{"compound": "Al2Si2O7", "space_group": "C2/m", "method": "MPB, on r2SCAN with the gap of HSE06", "short-wavelength limit of anomalous group-velocity dispersion in a waveguide [nm]": 537}
{"compound": "kyawthuite (BiSbO4)", "method": "MPB, on r2SCAN+rVV10 with the gap of HSE06", "short-wavelength limit of anomalous group-velocity dispersion in a waveguide [nm]": 590}